DFT results

Calculations on Te2SeO7 (space group Pmn21) with HSE yield a calculated E<sub>gap</sub> of 4.5 eV.
With GLLB-SC, we obtain for the (010) surface plane of PbZnS<sub>2</sub> (space group Cm, monoclinic) (d<sub>slab</sub> = 3.8 Å) (remark: doubtful: the cells may differ in a second way, such as a distortion that only some of them made, so their differences needn't come from the stated change) a calculated minimum direct band gap of 4.326 eV.